DFT results

According to r²SCAN+rVV10, tetragonal KBa₂Te₂ (#129) has a ΔEf of -1.63 eV atom⁻¹.

According to r²SCAN, rhombohedral ThCl₂ (thorium(II) chloride) (#166) has a photon-energy span of the optically clear window above the lowest-lying plasmon mode of 0.00 eV, a width of the hyperbolic energy window of 1.43 eV, a C* (CIE L*C*h) of 38, a CIE 1976 lightness (L*) of 69, a CIELAB a* of 9 and a CIE 1976 colour parameter b* of 37.